DFT results

| Formula | Symmetry | Case | Theory | Remark | Result |
|---|---|---|---|---|---|
| Si₂N₂O | Cmc2₁, no. 36 | P on the Si site complexed with C on the N site | HSE | - | net spin moment at charge +1 1 μB; net spin moment at charge 0 0 μB; net spin moment at charge -2 0 μB |
| RbCe(SO₄)₂·H₂O | P2₁/c, no. 14 | - | r2SCAN+U | - | μ_Ce 0.95 μB |
| intermetallic EuYbSn | P6₃/mmc, no. 194 | - | r²SCAN | - | maximum ρλ over the transport axes 62.8 ×10⁻¹⁶ Ω m²; transport spin polarization Pt 34 % |
| tetragonal HfSiS(001) deposited on cubic Cs₂TeCl₆(100), coincidence cell 3 | - | - | r2SCAN+rVV10 | this method failed a lab check: work of separation | W_sep 0.229 J m-2 |